Mg2STe (space group R3m) by PBEsol on HSE06 bands+SOC => electron mobility at 300 K (mean over directions) 249.0 cm²/(V s), electron mobility at 300 K (in the basal plane) 236.9 cm²/(V s), electron mobility at 300 K (along c) 273.2 cm²/(V s), hole mobility at 300 K (mean over directions) 40.83 cm²/(V s), hole mobility at 300 K (in the basal plane) 60.50 cm²/(V s)
BaFe4O7 (space group No. 176) by r²SCAN+U => rms displacement along one axis at 0 K (Ba) 0.039 Å, rms displacement along one axis at 0 K (Fe) 0.039 Å, rms displacement along one axis at 0 K (O) 0.058 Å
PbSn2ZnS4 (space group No. 8), (100) in-plane biaxial strain of +3% by HSEsol => computed band gap 1.47 eV
C (space group No. 166), electron transport by r²SCAN+SOC (remark: The undoped crystal's own electrons and holes change the coefficient by 10 μV/K or more up to 10²⁰ per cm³ at 300 K, up to 10²⁰ at 600 K and up to 10²⁰ at 900 K, and the second set's often at heavier doping and lower temperature too. Those values hang on the overlap, and on giving electrons and holes the same relaxation time. r2SCAN can close a real gap. HSE06 gives these bands no gap) => highest power factor over relaxation time (300 K) 7.8 ×10¹⁰ W/(m K² s), highest power factor over relaxation time (600 K) 13 ×10¹⁰ W/(m K² s), highest power factor over relaxation time (900 K) 25 ×10¹⁰ W/(m K² s)
BaNbSbO6 (space group P-31c) by r2SCAN => field gradient Vzz (Ba) -5.67 ×10²¹ V/m², field gradient's asymmetry (Ba) 0.00, quadrupole coupling size (Ba) 32.3 MHz, highest NQR line (Ba) 16.2 MHz, field gradient Vzz (Nb) 2.35 ×10²¹ V/m², field gradient's asymmetry (Nb) 0.00
NiTiSnSe3 (space group No. 11) by r²SCAN+rVV10 => mean Bader basin volume (Ni) 12.1 Å³, mean Bader basin volume (Ti) 9.8 Å³, mean Bader basin volume (Sn) 24.0 Å³, mean Bader basin volume (Se) 26.5 Å³
Cs2CuCl2F4 (space group No. 139) by r2SCAN => energy above hull 58 meV/atom, cohesive energy 3.24 eV/atom, density 4.23 g/cm³
C22H24N4O8 (space group P-1) by r²SCAN+rVV10 => electron effective mass 5.00 m_e
ZrTi2GaC (space group No. 123) by r2SCAN => nearest neighbours (Ti–C) 2.08 Å, nearest neighbours (Zr–C) 2.27 Å, nearest neighbours (Zr–Ga) 2.94 Å
Cs2AgCl7 (space group No. 139) by r²SCAN+rVV10 => energy above hull 12 meV/atom, cohesive energy 2.64 eV/atom, density 3.46 g/cm³
NiRhPt2 (space group No. 123) by r2SCAN => states at the Fermi level per eV per atom of its element (Ni 3d) 1.50, states at the Fermi level per eV per atom of its element (Rh 4d) 1.32, states at the Fermi level per eV per atom of its element (Pt 5d) 0.88
(110)-oriented tetragonal YC2 surface by r²SCAN+rVV10 => work function 2.45 eV
La4Ni3PtO10 (space group P-1) by r2SCAN => volume 13.0 Å³/atom
Y3InC3 (space group No. 51) by r2SCAN => elastic constant (C11) 129 GPa, elastic constant (C12) 43.2 GPa, elastic constant (C13) 55.3 GPa, elastic constant (C22) 161 GPa, elastic constant (C23) 48.6 GPa, elastic constant (C33) 181 GPa
TiVMo2Se4Te4 (space group No. 156), 1/1 superlattice by r²SCAN+rVV10 => density 6.550 g/cm³, mean distance to the nearest neighbour 2.618 Å, lattice constant a 3.491 Å, lattice constant c 26.82 Å, mean distance from Ti to its 6 nearest neighbours 2.650 Å, mean distance from V to its 6 nearest neighbours 2.536 Å
Nb(SeO3)F3 (space group No. 143) by r²SCAN+rVV10 => density 4.08 g/cm³, energy above competing phases -1 meV/atom, cohesive energy 4.90 eV/atom